Simulation summary

Task: estimate the r2SCAN meta-GGA result for the (001) facet of cubic Nb$_3$Al$_2$C in P4$_1$32 (5.3 Å thick layer).
Answer: surface energy 2.7 J/m²

Q: What does r2SCAN meta-GGA give for the (100) surface of Ag2ZnP2O7 in P42/mnm (ending in AgO2 over AgP2O2)?
A: The surface energy is 0.8 J/m².

Q: What does r2SCAN meta-GGA give for the (001) surface of CaCo2Ga3 in Cmcm (ending in half a plane of Co over CaGa3)?
A: The surface energy is 1.5 J/m².

Task: estimate the r2SCAN meta-GGA result for the (111) facet of cubic LiNbIr$_6$ in Fm$\bar{3}$m.
Answer: surface energy 2.3 J/m²

Task: estimate the r2SCAN meta-GGA result for the (111) facet of tetragonal ScZr$_2$Al in P4/mmm.
Answer: surface energy 1.6 J/m²

Q: What does r2SCAN+rVV10 give for the (100) facet of monoclinic Cd$_2$Sn$_2$Sb$_3$P in C2 (top layer half a layer of Sb, then Sn)?
A: The surface energy is 0.6 J/m².

Q: What does r2SCAN+rVV10 give for the (0001) facet of rhombohedral HgAsP in R3m?
A: The surface energy is 0.2 J/m².

Q: What does r2SCAN meta-GGA give for the (100) facet of tetragonal AgPN$_2$ in I$\bar{4}$2d?
A: The surface energy is 1.6 J/m².

Q: What does r2SCAN+rVV10 give for the (101) facet of monoclinic Tm$_3$S$_4$ in C2/m?
A: The surface energy is 0.8 J/m².

Q: What does r2SCAN meta-GGA give for the (100) facet of tetragonal GaRuSbO$_6$ in P4$_2$nm (top layer O (out of 3 O), then 2 O (out of 3 O) and GaRuSb)?
A: The surface energy is 1.7 J/m².

Q: What does r2SCAN+rVV10 give for the (10-3) surface of Sr4Cu2O7 in P21/c?
A: The surface energy is 1.2 J/m².

Task: estimate the r2SCAN meta-GGA result for the (102) facet of orthorhombic BaAu in Pnma.
Answer: surface energy 0.5 J/m²

Task: estimate the r2SCAN+rVV10 result for the (0001) surface of Bi4SnS7 in P-3m1.
Answer: surface energy 0.1 J/m²

Q: What does r2SCAN meta-GGA give for the (0001) facet of trigonal CaBi$_2$O$_6$ in P$\bar{3}$1m (remark: perhaps lowered by a distortion)?
A: The surface energy is 1.4 J/m².

Task: estimate the r2SCAN meta-GGA result for the (150) facet of orthorhombic ThAuAl$_2$ in Cmcm.
Answer: surface energy 1.4 J/m²

Task: estimate the r2SCAN+rVV10 result for the (21-2) surface of Ba3Sn2P4 in P21/c.
Answer: surface energy 0.6 J/m²

Q: What does r2SCAN meta-GGA give for the (001) surface of cotunnite HfO2 in Pnma?
A: The surface energy is 1.2 J/m².

Q: What does r2SCAN meta-GGA give for the (01-12) surface of MgPo in R-3m (remark: perhaps lowered by a distortion)?
A: The surface energy is 0.4 J/m².

Task: estimate the r2SCAN meta-GGA result for the (210) facet of inverse Heusler Fe$_2$CoAl.
Answer: surface energy 2.3 J/m²

Task: estimate the r2SCAN meta-GGA result for the (001) facet of monoclinic Mg$_8$ZnGa$_2$ in C2/m (top layer Mg, then Ga).
Answer: surface energy 0.8 J/m²

Task: estimate the r2SCAN meta-GGA result for the (12-32) surface of Al7CrO12 in R-3.
Answer: surface energy 2.0 J/m²

Q: What does r2SCAN+rVV10 give for the (010) facet of monoclinic Pb$_3$SnGe$_4$Te$_8$ in Cm?
A: The surface energy is 0.4 J/m².

Task: estimate the r2SCAN+rVV10 result for the (10-1) surface of CuPd2F6 in P21/c (remark: perhaps lowered by a distortion).
Answer: surface energy 1.1 J/m²

Q: What does r2SCAN+U give for the (100) facet of tetragonal SrCaMnO$_4$ in I4mm?
A: The surface energy is 1.3 J/m².

Q: What does r2SCAN meta-GGA give for the (110) facet of karrooite (MgTi$_2$O$_5$) in Cmcm?
A: The surface energy is 0.9 J/m².

Task: estimate the HISS result for the (110) facet of tetragonal SrHN in I4mm (7.9 Å thick layer) (remark: doubtful: it includes the strain energy of another functional's geometry).
Answer: surface energy 0.2 J/m²

Q: What does HISS give for the (100) surface of Sc2Co2Si in Immm (7.5 Å film) (remark: doubtful: it includes the strain energy of another functional's geometry)?
A: The surface energy is 1.9 J/m².

Task: estimate the HISS result for the (11$\bar{2}$0) facet of trigonal LiBaInCl$_6$ in P312 (13.1 Å thick layer) (remark: doubtful: it includes the strain energy of another functional's geometry).
Answer: surface energy 0.2 J/m²

Task: estimate the r2SCAN meta-GGA result for the (10-11) surface of HfCo3B2 in P6/mmm (no spin).
Answer: surface energy 3.1 J/m²

Task: estimate the r2SCAN meta-GGA result for the (2-1-16) surface of Sc8HfN6 in R-3.
Answer: surface energy 1.4 J/m²

Q: What does r2SCAN meta-GGA give for the (01-15) surface of Y2Zr2N3 in R-3m?
A: The surface energy is 1.2 J/m².

Q: What does r2SCAN+rVV10 give for the (111) surface of Sr2TiTaO6 in Fm-3m?
A: The surface energy is 1.8 J/m².